When orthorhombic tantalum cobalt phosphide TaCoP (Pnma) is calculated with r2SCAN meta-GGA, the energy above hull is 0.0 meV/atom, the cohesive energy is 6.16 eV/atom, the states at Fermi level is 0.43 per eV per atom, the unenhanced Sommerfeld coefficient is 3.03 mJ/(mol K²), the density is 11.97 g/cm³ and the formation energy with spin-orbit coupling is -0.798 eV/atom.
We ran r2SCAN meta-GGA on Ag5Zn2Ga5 (C2/m) and found that its energy above hull is 79 meV/atom, its cohesive energy is 2.57 eV/atom, its states at Fermi level is 0.27 per eV per atom, its unenhanced Sommerfeld coefficient is 7.6 mJ/(mol K²) and its density is 8.05 g/cm³.
When BaRh2As2 (C2/c) is calculated with r2SCAN meta-GGA, the energy above hull is 42 meV/atom, the cohesive energy is 4.63 eV/atom, the states at Fermi level is 0.44 per eV per atom, the unenhanced Sommerfeld coefficient is 5.15 mJ/(mol K²) and the density is 7.40 g/cm³.
We ran r2SCAN meta-GGA on orthorhombic Sc2Mn3Fe intermetallic (Cmcm) and found that its energy above hull is 70 meV/atom, its cohesive energy is 3.81 eV/atom, its states at Fermi level is 0.53 per eV per atom, its unenhanced Sommerfeld coefficient is 7.50 mJ/(mol K²) and its density is 5.38 g/cm³.
We ran r2SCAN meta-GGA on monoclinic scandium copper selenide Sc8CuSe3 (Pm) and found that its energy above hull is 5 meV/atom, its cohesive energy is 4.61 eV/atom, its states at Fermi level is 0.79 per eV per atom, its unenhanced Sommerfeld coefficient is 22.3 mJ/(mol K²) and its density is 4.43 g/cm³.
We ran r2SCAN meta-GGA on rhombohedral ScRh4Ga3 intermetallic (R-3m) and found that its energy above hull is 0.0 meV/atom, its cohesive energy is 5.19 eV/atom, its states at Fermi level is 0.26 per eV per atom, its unenhanced Sommerfeld coefficient is 4.96 mJ/(mol K²) and its density is 9.77 g/cm³.
When TbS2 (P4/nmm) is calculated with r2SCAN meta-GGA, the energy above hull is 73 meV/atom, the states at Fermi level is 0.13 per eV per atom, the unenhanced Sommerfeld coefficient is 0.93 mJ/(mol K²) and the density is 6.21 g/cm³.
When Sr2MnPd3As4 (P-4m2) is calculated with r2SCAN meta-GGA, the energy above hull is 20 meV/atom, the cohesive energy is 3.90 eV/atom, the states at Fermi level is 0.31 per eV per atom, the unenhanced Sommerfeld coefficient is 7.3 mJ/(mol K²) and the density is 6.99 g/cm³.
We ran r2SCAN meta-GGA on Ba4Cu3Ga (Pmm2) and found that its energy above hull is 66 meV/atom, its cohesive energy is 2.92 eV/atom, its states at Fermi level is 0.87 per eV per atom, its unenhanced Sommerfeld coefficient is 16.40 mJ/(mol K²) and its density is 5.18 g/cm³.
We ran r2SCAN meta-GGA on orthorhombic strontium platinum silicide Sr2Pt3Si5 (Ibam) and found that its energy above hull is 0.0 meV/atom, its cohesive energy is 5.24 eV/atom, its states at Fermi level is 0.28 per eV per atom, its unenhanced Sommerfeld coefficient is 6.6 mJ/(mol K²), its density is 8.25 g/cm³ and its formation energy with spin-orbit coupling is -0.839 eV/atom.
We ran r2SCAN meta-GGA on NiInTaSe3 (P21/m) and found that its energy above hull is 87 meV/atom, its cohesive energy is 4.40 eV/atom, its states at Fermi level is 0.11 per eV per atom, its unenhanced Sommerfeld coefficient is 1.56 mJ/(mol K²), its density is 7.21 g/cm³ and its formation energy with spin-orbit coupling is -0.631 eV/atom.
We ran r2SCAN meta-GGA on EuPtAs (I41md) and found that its energy above hull is 0.0 meV/atom, its cohesive energy is 4.82 eV/atom, its states at Fermi level is 0.73 per eV per atom, its unenhanced Sommerfeld coefficient is 5.16 mJ/(mol K²), its density is 10.53 g/cm³ and its formation energy with spin-orbit coupling is -1.229 eV/atom.